Within r2SCAN, NpRu2Si2 [I4/mmm] is found to have a magnetic moment of 0.00 μB/atom. La2Pd3Zn6 [P-62m] was studied in r2SCAN, where its interband contribution to ε2 at 0.5 eV equals 85, its interband contribution to ε2 at 0.75 eV equals 60, its interband contribution to ε2 at 1 eV equals 41, its interband contribution to ε2 at 1.25 eV equals 35, its interband contribution to ε2 at 1.5 eV equals 29 and its interband contribution to ε2 at 2 eV equals 17. CaIr6Si4 [P-6m2] was studied in r2SCAN, where its average Ca Bader charge equals 1.41 e, its average Ir Bader charge equals -1.05 e and its average Si Bader charge equals 1.22 e. Cd3MnTe4 [Pmm2] was studied in r²SCAN+rVV10, where its largest local moment equals 4.36 μ_B, its magnetization equals 0.00 T and its E(lowest non-FM order) − E(FM) equals -29 meV per magnetic atom. CoAlO3 [P63/mmc] was studied in r2SCAN, where its formation energy equals -2.22 eV per atom. Within rMS-RPBEl, TaAl [I41/amd] is found to have a density of electronic states g(E) within roughly 0.4 eV on either side of the Fermi level of 0.585 states/eV per atom. Within revTPSS, GaBP2 [R3m] is found to have an atomic volume of 15.8 Å³ per atom. Within r2SCAN, the (010) surface plane of La2SnS5 [Pbam] (terminated by half a plane of SnS over S, from the bulk band edges) is found to have a surface electron affinity (EA) of 4.96 eV.